Pd2AuO4 (I41/a) by r2SCAN meta-GGA -> unit cell volume (Z = 4) 338.5 Å³
ZnCdO2 (P-4m2) by PET-MAD-S 1.6 (machine-learned potential) -> unit cell volume 55.32 Å³, number of formula units Z 1, volume per atom 13.83 Å³
BaIr2Ga2 (P4/nmm) by r2SCAN meta-GGA -> unit cell volume 201.1 Å³, number of formula units Z 2
orthorhombic In2ScS4 (Imma, No. 74) by SG4 -> unit cell volume (Z = 4) 636.7 Å³
CuIn (P63/mmc) by HSE06 hybrid DFT -> unit cell volume (4 atoms) 76.49 Å³
triclinic WSnSe5 (P1, No. 1) by r2SCAN+rVV10 -> unit cell volume 784.8 Å³, number of formula units Z 4
orthorhombic In11YN12 (Pmc2_1, No. 26) by r2SCAN+rVV10 -> unit cell volume 751.2 Å³, number of formula units Z 2
MoW6Al (P4/mmm) by MACE-MPA-0 (machine-learned potential) -> unit cell volume 127.0 Å³, number of formula units Z 1
monoclinic ZrGeSi2O8 (C2, No. 5) by SevenNet-l3i5+D3(BJ) (machine-learned potential) -> unit cell volume (24 atoms) 383.2 Å³, volume per atom 15.96 Å³
trigonal Sr2SI2 (P-3m1, No. 164) by PBEsol+D3(BJ) -> unit cell volume 170.8 Å³, number of formula units Z 1
orthorhombic PdNi2S4 (Cmmm, No. 65) by r2SCAN meta-GGA -> unit cell volume (14 atoms) 218.6 Å³
tetragonal Rh2GdSi2 (I4/mmm, No. 139) by rev-vdW-DF2 -> unit cell volume 164.6 Å³, number of formula units Z 2
monoclinic Nb2Ba2O7 (C2/m, No. 12) by HSE06 hybrid DFT -> unit cell volume 450.2 Å³, number of atoms in the cell 22, volume per atom 20.46 Å³
Au3Bi (Pmmn) by GGA-PBE -> unit cell volume (Z = 2) 170.9 Å³
PbHgTe2 (C2/m) by GGA-PBEsol -> unit cell volume (Z = 6) 722.5 Å³, volume per atom 30.10 Å³
hexagonal Ni6La2Ca (P6/mmm, No. 191) by r2SCAN meta-GGA -> unit cell volume (Z = 1) 167.8 Å³